DFT results

[MPB, on r2SCAN+rVV10 with the gap of HSE06] Rb2TiAl2P4 (P42/mcm): smallest centre-to-centre separation of a waveguide pair at λ = 1310 nm = 1289 nm